Calculated properties

We ran DFT-r2SCAN on a random alloy of (Nb0.9375Mo0.0625)2O5 (C2/c, No. 15) and found that its average magnitude of the local Mo spin moment (atomic spheres) is 0.37 μB.
We ran DFT-r2SCAN on a random alloy of Ni0.75Co2.25B (Pnma) and found that its average magnitude of the local Co spin moment (atomic spheres) is 1.54 μB, its average magnitude of the local Ni spin moment (atomic spheres) is 0.36 μB and its average magnitude of the local B spin moment (atomic spheres) is 0.08 μB.
We ran r2SCAN+U on a random alloy of Mn0.75Fe0.25SiO3 (P2_1/c, No. 14) and found that its average magnitude of the local Mn spin moment (atomic spheres) is 4.18 μB and its average magnitude of the local Fe spin moment (atomic spheres) is 3.42 μB.
We ran DFT-r2SCAN on a random alloy of Mn0.25Fe0.75CoP (Pnma) and found that its average magnitude of the local Fe spin moment (atomic spheres) is 2.23 μB, its average magnitude of the local Mn spin moment (atomic spheres) is 3.13 μB and its average magnitude of the local Co spin moment (atomic spheres) is 0.12 μB.
When a random alloy of (Fe0.125In0.875)2O3 (R-3c, No. 167) is calculated with r2SCAN+U, the average magnitude of the local Fe spin moment (atomic spheres) is 3.98 μB.